First-principles data

| Crystal | Space group | Theory | Result |
|---|---|---|---|
| SrMn4O8 | C2/m | r2SCAN meta-GGA | unit cell volume (Z = 2) 357.0 Å³ |
| Sc₂Sb | No. 129 | r2SCAN meta-GGA | unit cell volume 139.3 Å³; number of formula units Z 2 |
| Rb₂LuGaBr₆ | No. 148 | r2SCAN meta-GGA | unit cell volume (hexagonal axes) 1087 Å³; number of formula units Z 3 |
| CoAg | Pm-3m | EAM (force field) | unit cell volume (Z = 1) 28.40 Å³ |
| CsMg₄As₃ | No. 123 | MACE-MPA-0 (machine-learned potential) | unit cell volume (8 atoms) 221.6 Å³ |
| Pb₂ZrHfO₆ | No. 99 | SevenNet-l3i5 (machine-learned potential) | unit cell volume 148.5 Å³; number of formula units Z 1 |
| La2PdCdSb2O2 | P-4m2 | r2SCAN meta-GGA | unit cell volume (8 atoms) 177.0 Å³; volume per atom 22.13 Å³ |
| Mg3SSe2 | Immm | SevenNet-l3i5 (machine-learned potential) | unit cell volume 238.6 Å³; number of atoms in the cell 12 |
| YHf₃N₃ | No. 160 | r2SCAN meta-GGA | unit cell volume (hexagonal axes) 590.1 Å³; number of atoms in the cell 42; volume per atom 14.05 Å³ |
| Li2SO4 | Fd-3m | r2SCAN meta-GGA | unit cell volume 491.1 Å³; number of atoms in the cell 56 |
| ScInCrWO₈ | No. 156 | LDA+U | unit cell volume (Z = 1) 190.7 Å³ |
| NaAgCuF5 | P-1 | r2SCAN+U | unit cell volume (16 atoms) 211.4 Å³ |
| HfMo₂N₃ | No. 164 | SevenNet-l3i5 (machine-learned potential) | unit cell volume (12 atoms) 131.0 Å³; volume per atom 10.92 Å³ |
| Sc6Cu5Zn | Cmmm | r2SCAN meta-GGA | unit cell volume 412.8 Å³; number of formula units Z 2 |
| MgY2Zn2Cd2 | C2/m | r2SCAN+D3(BJ)-ATM | unit cell volume 304.1 Å³; number of formula units Z 2 |
| ZrCu₂ | No. 139 | r2SCAN meta-GGA | unit cell volume (Z = 2) 91.50 Å³; volume per atom 15.25 Å³ |
| CsNaZrF₆ | No. 216 | r2SCAN meta-GGA | unit cell volume 675.7 Å³; number of atoms in the cell 36; volume per atom 18.77 Å³ |
| ScTa₃Nb₄ | No. 123 | HISS | unit cell volume 148.4 Å³; number of atoms in the cell 8 |
| La₄Ru₄Si₃Ge | No. 107 | r2SCAN meta-GGA | unit cell volume (24 atoms) 522.7 Å³ |
| InGaPAs | No. 8 | r2SCAN meta-GGA | unit cell volume (24 atoms) 579.6 Å³ |
| HfMoN2 | P-3m1 | PET-OMAD-S (machine-learned potential) | unit cell volume 42.88 Å³; number of atoms in the cell 4 |
| FeMoS₄Cl | No. 129 | rVV10 | unit cell volume 346.8 Å³; number of atoms in the cell 14 |
| W₂Pd₂AgAu | No. 74 | EAM (force field) | unit cell volume 398.8 Å³; number of atoms in the cell 24; volume per atom 16.61 Å³ |
| NaCl-type HfC | - | WC | unit cell volume 98.19 Å³; number of formula units Z 4 |